At the r²SCAN level, the Ti-W compound Ti3W [P21/m] shows an atomic volume of 17 Å³/atom. At the r²SCAN level, a neutral Ta vacancy in Ta5Ge3 [I4/mcm] (site 4c at 0 0 0, Ta-rich) shows a formation energy before relaxation of 2.40 eV and a change in net magnetic moment of 0.0 μB. According to r2SCAN shifted to the HSE06 gap, PbZnF6 (lead zinc fluoride) [R-3] has a RI (long-wavelength limit) of 1.60, an optical dielectric constant of 2.56, a refractive index n (λ = 589 nm) of 1.63, a birefringence Δn at long wavelengths of 0.011, a birefringence Δn at 589 nm of 0.013 and an Abbe number (ν_d) of 31. At the r²SCAN level, Ga2O3 [P63/mmc] (at 300 K) shows a wavenumber below which vibrational modes carry 50% of the heat current of 116 cm⁻¹ and a wavenumber below which vibrational modes carry 90% of the heat current of 283 cm⁻¹. At the r²SCAN level, CsC4O2N2H3S [C2/m] shows a m_e* of 5.40 m0. At the r2SCAN+rVV10 level, amorphous Ge36As20Se44 (remark: a learned potential made the glass) shows a mass density (ρ) of 4.63 g/cm3. According to r²SCAN, B-V2O5 [C2/c] has a B/G ratio of 2.07, a P-wave velocity V_P of 7.22 km s⁻¹, a transverse sound velocity of 3.91 km s⁻¹, a mean acoustic wave velocity of 4.37 km s⁻¹, a Debye temperature θ_D of 599 K and a minimum phonon thermal conductivity of 1.8 W/m-K. According to r2SCAN + spin-orbit coupling, holes in La2WN4 [Fddd] has a thermoelectric power (TEP) at 300 K with doping of 1e+18 per cubic centimetre of 652 μV/K, a thermoelectric power (TEP) at 300 K with doping of 1e+19 per cubic centimetre of 454 μV/K, a thermoelectric power (TEP) at 300 K with doping of 1e+20 per cubic centimetre of 266 μV/K and a thermoelectric power (TEP) at 300 K with doping of 1e+21 per cubic centimetre of 122 μV/K. At the r2SCAN+U+rVV10 level, Fr2FeCl6 (francium iron chloride) [Fm-3m] shows an atomic volume of 30 Å³/atom. At the PET-OMat-S (machine-learned potential) level, Nb5In3 [Cmmm] (remark: without LO-TO splitting) shows a top zone-centre optical mode of 222 cm⁻¹. At the r²SCAN level, Y5Cu2Te [I4/mcm] shows an unscreened Drude plasma energy of 1.54 eV, a minimum unscreened plasma energy over polarizations of 1.23 eV, a position of the lowest plasmon resonance of 13.56 eV, a negative of the ratio of the real to the imaginary part of the permittivity at 633 nm of 0.12, a solar absorptivity of the opaque material of 46 % and a T_vis of a 10 nm film of 35 %. At the LDA level, Ag2 Be1 Ge1 S4 [I-42m] shows an atomic volume of 19 Å³/atom. At the r²SCAN level, C1 Mg1 N2 [P63/mmc] shows a lowest ω_opt(Γ) (< 0 if imaginary) of 38.12 cm⁻¹, an average κ_L at 300 K of 24.37 W/m-K, a lattice thermal conductivity perpendicular to the c axis at 300 K of 24.02 W/m-K, a c-axis component of the lattice thermal conductivity tensor at 300 K of 25.07 W/m-K and a direction-averaged lattice contribution to the thermal conductivity at 300 K with every element isotopically pure of 25.23 W/m-K. At the r2SCAN+rVV10 level, the Mössbauer hyperfine parameters of 121Sb in Sn4Sb3 (tin antimonide) [R-3m] shows a mean isomer shift δ with respect to InSb of -0.90 mm/s. At the r²SCAN level, Tm(HCO2)3 [R3m] shows a highest thickness-shear piezoelectric coupling K² of 3.1 %, a highest transverse thin-film piezoelectric coefficient e_31,f of 0.40 C/m2 and a max. energy harvesting FoM of 2.4 GPa. At the MS-PBEl level, a neutral Cu-on-W antisite (14-fold site) in W-Ru-Cu-Al compound W2RuCuAl4 [Pmm2] (supercell of 32 atoms) shows a density of states N(E) averaged over approximately E_F ± 0.4 eV of 0.444 states/eV per atom. According to r2SCAN+rVV10, K3La2CeTe6 (potassium lanthanum cerium telluride) [C2/m] has an effective electron mass in the a direction of 12 m0 and an effective electron mass in the b direction of 13 m0. At the r²SCAN level, a (331) slab of FrRaHgSb (francium radium mercury antimonide) [F-43m] (remark: perhaps lowered by a distortion) shows a γ_surf of 0.3 J/m^2. According to r2SCAN with HSE06 band edges, an O vacancy in RbYO2 (rubidium yttrium oxide) [R-3m] (optimal growth conditions for forming the defect) (remark: further charges may be stable) has a formation energy for E_F in the middle of the band gap of 1.06 eV. According to r2SCAN with HSE06 band edges, a Sr-on-Ga antisite in Sr3GaN3 (strontium gallium nitride) [P63/m] (optimal growth conditions for forming the defect) has an E_form at the VBM (q = +1) of 2.43 eV, an E_form at the VBM (q = 0) of 3.15 eV and an E_form at the VBM (q = -1) of 4.22 eV. At the r2SCAN+D3(BJ) level, SrAl2S4 (strontium aluminum sulfide) [I422] ((110) in-plane biaxial strain of +0.8%) shows a lowest ω_opt(Γ) (< 0 if imaginary) of 64.13 cm⁻¹, a one-third of the trace of the high-frequency dielectric tensor of 4.279 and a direction-averaged n(0) of 2.068. According to r2SCAN+rVV10, As2 F8 Pd1 [C2/m] has a calculated density of 4.08 g/cm3. According to r²SCAN, the Cu-Au compound Cu7Au6 [R-3m] (remark: with spin-orbit coupling) has an energy above the convex hull of competing phases of 63 meV/atom. According to r²SCAN, the Cr-Rh-Ir-Ga compound CrRh4IrGa2 [P4/mmm] has a main component V_zz of the EFG tensor at Cr of -1.67 ×10²¹ V/m², a η of the EFG at Cr of 0.00, a size of the Cr NMR quadrupolar coupling C_Q of 6.05 MHz, a frequency of the uppermost Cr NQR line of 3.02 MHz, a main component V_zz of the EFG tensor at Rh of 3.55 ×10²¹ V/m² and a η of the EFG at Rh of 0.97. According to r²SCAN, the Ti-Ru-Pt-Zn compound TiRuPtZn [F-43m] has an atomic volume of 14 Å³/atom. According to r²SCAN, the Sc-Ir-Pd compound Sc5IrPd2 [I4/mcm] has an atomic volume of 20 Å³/atom. According to r²SCAN, the Hf-V-Ru compound Hf3VRu4 [P4/mmm] has an atomic volume of 16 Å³/atom. According to r²SCAN, the Zr-Al compound Zr8Al [I4/mmm] has a mean interband ε″ (800–2500 nm) of 60. At the r²SCAN level, Y2Zn2TaN5 [Cm] shows a net spin moment of 0.0 Bohr magnetons per atom. According to RPA+ on r2SCAN's orbitals, O migration by the vacancy mechanism in Sc2O3 (bixbyite, charge +2) (remark: not checked against measurements) has a migration barrier for the third-shortest hop (2.84 Å) of 0.61 eV. At the r2SCAN + spin-orbit coupling level, holes in the valence band of Ag2 Cd1 S1 Si1 Te3 [Cm] (remark: The undoped crystal's own electrons and holes change the coefficient by 10 μV/K or more up to 10¹⁹ per cm³ at 900 K, and the second set's often at heavier doping and lower temperature too. Those values hang on the gap, and on giving electrons and holes the same relaxation time. r2SCAN usually makes a gap too narrow. HSE06 gives these bands a gap of 1.13 eV) shows a maximum S²σ/τ at 300 K of 9.8 ×10¹⁰ W/(m K² s), a maximum S²σ/τ at 600 K of 28 ×10¹⁰ W/(m K² s) and a maximum S²σ/τ at 900 K of 43 ×10¹⁰ W/(m K² s). According to HSE06, Ga4Se3 (gallium selenide) [Pnnm] has a calculated E_g^dir of 1.21 eV and a calculated band gap with SOC of 1.20 eV.